Within r2SCAN, AlPd$_{5}$P (P4/mmm, #123) is found to have a permittivity at 633 nm (ε1) of -3.2 and a permittivity at 633 nm (ε2) of 30. Cs5H4Br (C2/m) was studied in r2SCAN+rVV10, where its mean electron mass equals 1.00 m_e. Rh2CrSn (P4/mmm) was studied in HSE06, where its computed band gap equals 0.00 eV. Within r2SCAN, Zr$_{3}$O (P6$_{3}$22, #182) is found to have an electron phonon coupling lambda of 0.75, a three lowest branches share of lambda of 31 %, a superconducting temperature of 5.9 K, a superconducting temperature anisotropic of 6.0 K, a superconducting temperature by McMillan's formula of 6.5 K and a superconducting temperature by Allen and Dynes formula of 6.7 K. Within r2SCAN+rVV10, CuBaAs (P6$_{3}$/mmc, #194) is found to have a highest mode slope of 7.3 cm-1/GPa, a highest mode Gruneisen parameter of 2.41, a least Gruneisen parameter of modes from 50 cm-1 of 0.2 and a bulk modulus of 60 GPa. Interstitial Ti ($\mathrm{Ti_{i}}$) in wurtzite GaN (P6$_{3}$mc, #186) (in the growth regime where the defect forms most readily) was studied in r2SCAN with HSE06 band edges (remark: further charges may be stable), where its formation energy with Fermi level in mid gap equals 6.31 eV. A neutral Ir-on-Zn antisite (next to 4 Ir and 8 Zn) in IrAu2Zn5 (C2/m) (32-atom cell) was studied in PBEsol, where its density of states within about 0.4 eV of the Fermi level equals 0.280 states/eV per atom. Within r2SCAN, Al$_{2}$O$_{3}$ (P2$_{1}$/c, #14) is found to have an energy above hull of 109 meV/atom, a cohesive energy of 6.34 eV/atom and a density of 3.22 g/cm³. Experiment gives Al2O3 (phase not stated) a cohesive energy of 730 kcal/mol and a density of 3.95 g/cm³.